Simulation summary

Li2FeCrO4 in #119 / r²SCAN+U / heat of formation: -2.16 eV atom⁻¹
Ba2ScRuO6 in #225 / HSE (remark: not the ground state) / heat of formation: -2.58 eV atom⁻¹
CoIr2Zn in #187 / r²SCAN / heat of formation: -0.11 eV atom⁻¹
Ba2GdNbO6 double perovskite in #87 / HSE / heat of formation: -3.15 eV atom⁻¹